Simulation summary

formula  symmetry  theory  result
MnFeP2S6  C2  rev-vdW-DF2  unit cell volume 379.6 Å³; number of atoms in the cell 20
Mn4GaSn  Cmmm  DFT-r2SCAN  volume of the unit cell (12 atoms) 151.3 Å³
3R-copper(I) aluminate  -  MS2  unit cell volume (hexagonal axes) 118.3 Å³; number of atoms in the cell 12; volume per atom 9.862 Å³
SrCaSbI  R3m  HSE12s  unit cell volume (hexagonal axes) 453.3 Å³; number of atoms in the cell 12